First-principles data

Within r2SCAN+rVV10, rhombohedral Sr6N2Te3 in R-3c is found to have a nitrogen 2p occupation number per atom of 4.9, an occupied N 2p band center relative to the valence band maximum of -0.74 eV, a tellurium 5s occupation number per atom of 1.8, an occupied Te 5s band center relative to the valence band maximum of -10.65 eV, a tellurium 5p occupation number per atom of 5.4 and an occupied Te 5p band center relative to the valence band maximum of -2.30 eV. Within r2SCAN meta-GGA, tetragonal Tb2Ti3Si4 in P41212 is found to have a terbium 5d occupation number per atom of 2.4, a centre of gravity of the occupied Tb 5d states with respect to the Fermi energy of -2.41 eV, a titanium 3d occupation number per atom of 2.9, a centre of gravity of the occupied Ti 3d states with respect to the Fermi energy of -1.46 eV, a silicon 3p occupation number per atom of 3.0 and a centre of gravity of the occupied Si 3p states with respect to the Fermi energy of -2.70 eV.